{"compound": "RhPd2", "space_group": "I4/mmm", "method": "DFT (r2SCAN)", "energy above the hull (EAH) [meV atom⁻¹]": 50, "cohesion energy [eV atom⁻¹]": 4.50, "total DOS at the Fermi energy [per eV per atom]": 0.75, "unrenormalized Sommerfeld coefficient γ_0 [mJ/(mol K²)]": 5.34, "theoretical density [g/cc]": 11.87}
{"compound": "NpPd5Al2", "space_group": "#139", "method": "DFT (r2SCAN)", "energy above the hull (EAH) [meV atom⁻¹]": 0.0, "cohesion energy [eV atom⁻¹]": 4.86, "total DOS at the Fermi energy [per eV per atom]": 0.30, "unrenormalized Sommerfeld coefficient γ_0 [mJ/(mol K²)]": 5.60, "theoretical density [g/cc]": 10.58, "formation enthalpy with spin-orbit coupling [eV atom⁻¹]": -0.844, "measured": "Sommerfeld coefficient 200 mJ/(mol K²)"}
{"compound": "V6PdGe", "space_group": "#200", "method": "DFT (r2SCAN)", "energy above the hull (EAH) [meV atom⁻¹]": 28, "cohesion energy [eV atom⁻¹]": 4.75, "total DOS at the Fermi energy [per eV per atom]": 1.15, "unrenormalized Sommerfeld coefficient γ_0 [mJ/(mol K²)]": 21.68, "theoretical density [g/cc]": 7.33}
{"compound": "CeRu2B2", "space_group": "#70", "method": "DFT (r2SCAN)", "energy above the hull (EAH) [meV atom⁻¹]": 0.0, "cohesion energy [eV atom⁻¹]": 6.39, "total DOS at the Fermi energy [per eV per atom]": 0.83, "unrenormalized Sommerfeld coefficient γ_0 [mJ/(mol K²)]": 9.75, "theoretical density [g/cc]": 8.23}
{"compound": "Y3PdSe2", "space_group": "#70", "method": "DFT (r2SCAN)", "energy above the hull (EAH) [meV atom⁻¹]": 46, "cohesion energy [eV atom⁻¹]": 5.21, "total DOS at the Fermi energy [per eV per atom]": 0.50, "unrenormalized Sommerfeld coefficient γ_0 [mJ/(mol K²)]": 7.14, "theoretical density [g/cc]": 6.02}
{"compound": "Hf2Zr7", "space_group": "#189", "method": "DFT (r2SCAN)", "energy above the hull (EAH) [meV atom⁻¹]": 54, "cohesion energy [eV atom⁻¹]": 5.81, "total DOS at the Fermi energy [per eV per atom]": 1.07, "unrenormalized Sommerfeld coefficient γ_0 [mJ/(mol K²)]": 22.77, "theoretical density [g/cc]": 7.95, "formation enthalpy with spin-orbit coupling [eV atom⁻¹]": 0.033}
{"compound": "RhPd6Pt", "space_group": "#123", "method": "DFT (r2SCAN)", "energy above the hull (EAH) [meV atom⁻¹]": 38, "cohesion energy [eV atom⁻¹]": 4.44, "total DOS at the Fermi energy [per eV per atom]": 1.24, "unrenormalized Sommerfeld coefficient γ_0 [mJ/(mol K²)]": 23.28, "theoretical density [g/cc]": 13.05, "formation enthalpy with spin-orbit coupling [eV atom⁻¹]": 0.022}
{"compound": "MgPd2Al5", "space_group": "Immm", "method": "DFT (r2SCAN)", "energy above the hull (EAH) [meV atom⁻¹]": 71, "cohesion energy [eV atom⁻¹]": 3.94, "total DOS at the Fermi energy [per eV per atom]": 0.36, "unrenormalized Sommerfeld coefficient γ_0 [mJ/(mol K²)]": 6.88, "theoretical density [g/cc]": 4.52}
{"compound": "Sc4Ni2ZnGa", "space_group": "R-3m", "method": "DFT (r2SCAN)", "energy above the hull (EAH) [meV atom⁻¹]": 44, "cohesion energy [eV atom⁻¹]": 4.20, "total DOS at the Fermi energy [per eV per atom]": 0.63, "unrenormalized Sommerfeld coefficient γ_0 [mJ/(mol K²)]": 11.84, "theoretical density [g/cc]": 5.25}
{"compound": "RhIrPt2", "space_group": "#160", "method": "DFT (r2SCAN)", "energy above the hull (EAH) [meV atom⁻¹]": 27, "cohesion energy [eV atom⁻¹]": 5.98, "total DOS at the Fermi energy [per eV per atom]": 1.44, "unrenormalized Sommerfeld coefficient γ_0 [mJ/(mol K²)]": 13.56, "theoretical density [g/cc]": 19.43, "formation enthalpy with spin-orbit coupling [eV atom⁻¹]": 0.001}
{"compound": "Mg8RhPd2", "space_group": "Immm", "method": "DFT (r2SCAN)", "energy above the hull (EAH) [meV atom⁻¹]": 23, "cohesion energy [eV atom⁻¹]": 2.88, "total DOS at the Fermi energy [per eV per atom]": 0.38, "unrenormalized Sommerfeld coefficient γ_0 [mJ/(mol K²)]": 9.8, "theoretical density [g/cc]": 4.24}
{"compound": "Sc2ZrZn", "space_group": "#99", "method": "DFT (r2SCAN)", "energy above the hull (EAH) [meV atom⁻¹]": 85, "cohesion energy [eV atom⁻¹]": 3.94, "total DOS at the Fermi energy [per eV per atom]": 0.87, "unrenormalized Sommerfeld coefficient γ_0 [mJ/(mol K²)]": 8.24, "theoretical density [g/cc]": 4.74}
{"compound": "La14AlSn", "space_group": "#123", "method": "DFT (r2SCAN)", "energy above the hull (EAH) [meV atom⁻¹]": 28, "cohesion energy [eV atom⁻¹]": 4.04, "total DOS at the Fermi energy [per eV per atom]": 1.03, "unrenormalized Sommerfeld coefficient γ_0 [mJ/(mol K²)]": 38.7, "theoretical density [g/cc]": 6.28, "formation enthalpy with spin-orbit coupling [eV atom⁻¹]": -0.175}
{"compound": "Ni2CrSe4", "space_group": "#74", "method": "DFT (r2SCAN)", "energy above the hull (EAH) [meV atom⁻¹]": 23, "cohesion energy [eV atom⁻¹]": 3.78, "total DOS at the Fermi energy [per eV per atom]": 0.40, "unrenormalized Sommerfeld coefficient γ_0 [mJ/(mol K²)]": 6.51, "theoretical density [g/cc]": 6.15}
{"compound": "Mg3Ag2Ga3", "space_group": "#63", "method": "DFT (r2SCAN)", "energy above the hull (EAH) [meV atom⁻¹]": 53, "cohesion energy [eV atom⁻¹]": 2.54, "total DOS at the Fermi energy [per eV per atom]": 0.33, "unrenormalized Sommerfeld coefficient γ_0 [mJ/(mol K²)]": 6.24, "theoretical density [g/cc]": 5.47}
{"compound": "Pt2FeGe", "space_group": "Fmmm", "method": "DFT (r2SCAN)", "energy above the hull (EAH) [meV atom⁻¹]": 121, "cohesion energy [eV atom⁻¹]": 5.26, "total DOS at the Fermi energy [per eV per atom]": 0.31, "unrenormalized Sommerfeld coefficient γ_0 [mJ/(mol K²)]": 2.96, "theoretical density [g/cc]": 14.82, "formation enthalpy with spin-orbit coupling [eV atom⁻¹]": -0.259}
{"compound": "NaMn3O8", "space_group": "#12", "method": "r2SCAN+U", "energy above the hull (EAH) [meV atom⁻¹]": 251, "total DOS at the Fermi energy [per eV per atom]": 0.35, "unrenormalized Sommerfeld coefficient γ_0 [mJ/(mol K²)]": 9.8, "theoretical density [g/cc]": 3.53}
{"compound": "Hf2BiP", "space_group": "#194", "method": "DFT (r2SCAN)", "energy above the hull (EAH) [meV atom⁻¹]": 0.0, "cohesion energy [eV atom⁻¹]": 5.51, "total DOS at the Fermi energy [per eV per atom]": 0.23, "unrenormalized Sommerfeld coefficient γ_0 [mJ/(mol K²)]": 2.20, "theoretical density [g/cc]": 11.66, "formation enthalpy with spin-orbit coupling [eV atom⁻¹]": -0.907}
{"compound": "WIr5", "space_group": "#65", "method": "DFT (r2SCAN)", "energy above the hull (EAH) [meV atom⁻¹]": 10, "cohesion energy [eV atom⁻¹]": 7.50, "total DOS at the Fermi energy [per eV per atom]": 0.60, "unrenormalized Sommerfeld coefficient γ_0 [mJ/(mol K²)]": 8.52, "theoretical density [g/cc]": 21.96, "formation enthalpy with spin-orbit coupling [eV atom⁻¹]": -0.231}
{"compound": "CaMg6Ni6", "space_group": "#71", "method": "DFT (r2SCAN)", "energy above the hull (EAH) [meV atom⁻¹]": 56, "cohesion energy [eV atom⁻¹]": 3.19, "total DOS at the Fermi energy [per eV per atom]": 0.57, "unrenormalized Sommerfeld coefficient γ_0 [mJ/(mol K²)]": 17.6, "theoretical density [g/cc]": 4.48}
{"compound": "MnNi2PtN", "space_group": "#123", "method": "DFT (r2SCAN)", "energy above the hull (EAH) [meV atom⁻¹]": 0.0, "cohesion energy [eV atom⁻¹]": 4.91, "total DOS at the Fermi energy [per eV per atom]": 0.60, "unrenormalized Sommerfeld coefficient γ_0 [mJ/(mol K²)]": 7.05, "theoretical density [g/cc]": 11.24, "formation enthalpy with spin-orbit coupling [eV atom⁻¹]": -0.298}
{"compound": "ScI2", "space_group": "#186", "method": "r2SCAN+rVV10", "energy above the hull (EAH) [meV atom⁻¹]": 25, "cohesion energy [eV atom⁻¹]": 3.66, "total DOS at the Fermi energy [per eV per atom]": 0.77, "unrenormalized Sommerfeld coefficient γ_0 [mJ/(mol K²)]": 5.46, "theoretical density [g/cc]": 5.00, "formation enthalpy with spin-orbit coupling [eV atom⁻¹]": -1.265}
{"compound": "Sc3Ir5B2", "space_group": "#127", "method": "DFT (r2SCAN)", "energy above the hull (EAH) [meV atom⁻¹]": 0.0, "cohesion energy [eV atom⁻¹]": 6.97, "total DOS at the Fermi energy [per eV per atom]": 0.14, "unrenormalized Sommerfeld coefficient γ_0 [mJ/(mol K²)]": 3.3, "theoretical density [g/cc]": 13.29, "formation enthalpy with spin-orbit coupling [eV atom⁻¹]": -0.942}
{"compound": "EuPaAs2", "space_group": "#166", "method": "r2SCAN+rVV10", "energy above the hull (EAH) [meV atom⁻¹]": 3, "cohesion energy [eV atom⁻¹]": 5.26, "total DOS at the Fermi energy [per eV per atom]": 0.93, "unrenormalized Sommerfeld coefficient γ_0 [mJ/(mol K²)]": 8.76, "theoretical density [g/cc]": 8.48, "formation enthalpy with spin-orbit coupling [eV atom⁻¹]": -1.436}